Q: What does r2SCAN+rVV10 give for Bi2ZnS4 (Fd-3m)?
A: The volume of the conventional unit cell (56 atoms) is 1383 Å³ and the volume per atom is 24.69 Å³.

Q: What does PET-OMAD-S (machine-learned potential) give for Ru3V (No. 63)?
A: The volume of the conventional unit cell (16 atoms) is 210.7 Å³ and the volume per atom is 13.17 Å³.

Task: estimate the HSE06 result for HgOHF (No. 19).
Answer: volume of the conventional unit cell 216.0 Å³ and number of atoms in the cell 16

Task: estimate the r2SCAN+rVV10 result for Th4Y2CaSe12 (No. 162).
Answer: volume of the conventional unit cell (19 atoms) 609.3 Å³